r2SCAN+rVV10 run on Na2AuTeI6 [P1, no. 1] finished: unit cell volume = 381.5 Å³, number of formula units Z = 1, volume per atom = 38.15 Å³
LDA run on AlB2P3 [P3m1] finished: unit cell volume = 84.22 Å³, number of formula units Z = 1, volume per atom = 14.04 Å³
r2SCAN+rVV10 run on Hf6SiBr12 [R-3, no. 148] finished: unit cell volume (hexagonal axes, Z = 3) = 1508 Å³
PBE run on Be4Si2O7F2 [Imm2, no. 44] finished: unit cell volume (30 atoms) = 339.3 Å³
PBEsol run on Al8P3As2Sb3 [Pm, no. 6] finished: unit cell volume = 386.5 Å³, number of formula units Z = 1
r2SCAN run on HfCuSi [P63/mmc] finished: unit cell volume (6 atoms) = 91.49 Å³
r2SCAN run on NiSnIn [Imma, no. 74] finished: unit cell volume (12 atoms) = 237.6 Å³
LDA run on Y2O2Se [P-3m1, no. 164] finished: unit cell volume = 82.32 Å³, number of atoms in the cell = 5
r2SCAN run on Cs2BaI4 [C2/m] finished: unit cell volume (Z = 2) = 747.4 Å³
MACE-MPA-0 (machine-learned potential) run on ZrHfN2 [P4/mmm] finished: unit cell volume = 47.76 Å³, number of formula units Z = 1, volume per atom = 11.94 Å³
r2SCAN run on BaSr2MgSi2O8 [P-3m1, no. 164] finished: unit cell volume (14 atoms) = 183.5 Å³
PBEsol run on Ag7AuAl6 [Amm2, no. 38] finished: unit cell volume = 450.6 Å³, number of atoms in the cell = 28
PBEsol run on V6TeSe [P-3] finished: unit cell volume = 323.8 Å³, number of formula units Z = 3
PBE run on half-Heusler ErPdBi finished: unit cell volume = 299.5 Å³, number of formula units Z = 4
PBEsol run on Cd3SeTe2 [C2/c] finished: unit cell volume (24 atoms) = 610.8 Å³, volume per atom = 25.45 Å³
r2SCAN run on Th2HfO6 [P2_1/c, no. 14] finished: unit cell volume = 501.8 Å³, number of atoms in the cell = 36